First-principles data

Cl₆Cs₂Po (Fm3̄m); PBEsol; volume of the unit cell 1167 Å³; number of atoms in the cell 36
AsI3 (P-1); r2SCAN+D4; volume of the unit cell 321.9 Å³; number of atoms in the cell 8
RaTe (Fm-3m); HSEsol+SOC; volume of the unit cell 365.5 Å³; number of formula units Z 4
Sn₃N₄ (tin nitride) (I4̄3d); LDA; volume of the unit cell (28 atoms) 400.4 Å³
CuInPd (P3m1); PBEsol; volume of the unit cell 46.61 Å³; number of atoms in the cell 3
Pb₆S₆Se₃Sn₄Te (Cm); PET-MAD-S 1.6 (machine-learned potential); volume of the unit cell 1108 Å³; number of formula units Z 2
HfSe₃ (hafnium triselenide) (Cmcm); rev-vdW-DF2; volume of the unit cell (Z = 4) 379.8 Å³; volume per atom 23.73 Å³
CaMnS₄Si (P2₁); r2SCAN; volume of the unit cell 328.4 Å³; number of formula units Z 2
LaFe2Zn2C (P4/mmm); PET-OMat-S (machine-learned potential); volume of the unit cell (6 atoms) 87.66 Å³
AgLaO₂ (R3̄m); HSE06; volume of the unit cell (hexagonal axes, 12 atoms) 233.1 Å³
Ir₂La₃ (R3̄); r2SCAN; volume of the unit cell (hexagonal axes, 45 atoms) 1201 Å³
La₂PtZn (P2₁/m); r2SCAN; volume of the unit cell 211.0 Å³; number of atoms in the cell 8
AsPTiW (Imm2); PBEsol; volume of the unit cell (Z = 2) 121.4 Å³
CuGaGeS₄ (I4̄); r2SCAN; volume of the unit cell (Z = 2) 282.1 Å³
CsScSn2S6 (P-31m); PBE; volume of the unit cell 316.0 Å³; number of atoms in the cell 10; volume per atom 31.60 Å³
wurtzite ZnS (P63mc); r2SCAN; volume of the unit cell (4 atoms) 78.38 Å³
Ag₃BrSe₃Te (R3m); PET-OMat-S (machine-learned potential); volume of the unit cell (hexagonal axes, Z = 3) 709.5 Å³
NaGeNO (Pmmn); PBEsol; volume of the unit cell 82.39 Å³; number of formula units Z 2
CoNiZr₄ (I422); EAM (force field); volume of the unit cell (Z = 2) 215.7 Å³
AgSn₂ (P6/mmm); PET-OMAD-S (machine-learned potential); volume of the unit cell (3 atoms) 69.76 Å³
Cu2MoTe4 (I-42m); rev-vdW-DF2; volume of the unit cell (Z = 2) 383.9 Å³
AuBa₂Cu (Fm3̄m); PBEsol; volume of the unit cell 473.2 Å³; number of formula units Z 4; volume per atom 29.57 Å³
2H-gallium phosphide; PBE; volume of the unit cell 83.89 Å³; number of formula units Z 2
AuIn₂LaO₆ (P1̄); PBEsol; volume of the unit cell 137.0 Å³; number of formula units Z 1
CFeTh (P4₂/mmc); r2SCAN; volume of the unit cell 104.2 Å³; number of formula units Z 2
CaRe₄Si₂ (P4₂/mnm); r2SCAN; volume of the unit cell 223.0 Å³; number of atoms in the cell 14; volume per atom 15.93 Å³
Al₆HfMo (P4/mmm); r2SCAN; volume of the unit cell 126.6 Å³; number of formula units Z 1
NdScTe₆ (C2/m); r2SCAN+rVV10; volume of the unit cell (32 atoms) 950.7 Å³; volume per atom 29.71 Å³
Pd3Au (I4/mmm); HSE12; volume of the unit cell 124.7 Å³; number of atoms in the cell 8
In₅Ti₄V₂ (P2/m); r2SCAN; volume of the unit cell 207.4 Å³; number of formula units Z 1
SnGe2Pb2 (Cm); optPBE-vdW; volume of the unit cell 680.8 Å³; number of formula units Z 4; volume per atom 34.04 Å³
Fe₂LaMgO₆ (P1); r2SCAN+U; volume of the unit cell 221.8 Å³; number of formula units Z 2